| crystal | symmetry | case | method | result |
|---|---|---|---|---|
| SmCrO<sub>4</sub> (samarium chromate(V)) | I4<sub>1</sub>22, tetragonal | - | r2SCAN+U shifted to the HSE06 gap | n<sub>o</sub>(589 nm) 2.37; refractive index n in the crystallographic c direction at λ = 589 nm 2.60 |
| MgCdZn<sub>2</sub>Te<sub>4</sub> | I-4, tetragonal | temperature: 900, bands: hse06, carriers: holes, doping: 19 | AMSET without the carriers' screening of phonons (r2SCAN's bands fitted to HSE06's, with spin-orbit coupling) | p-type Seebeck coefficient S (10¹⁹ cm⁻³, 900 K, AMSET) 441 μV K⁻¹; (S²σ)_max for hole doping (AMSET, T = 900 K) 15.8 μW/(cm K²); maximum p-type power factor along the best axis at 900 K from AMSET 16.1 μW/(cm K²); p-type power factor anisotropy at 900 K (AMSET, best-axis peak over worst-axis value at the same doping) 1.1; peak p-type ZT at 900 K with an assumed lattice thermal conductivity 0.84 |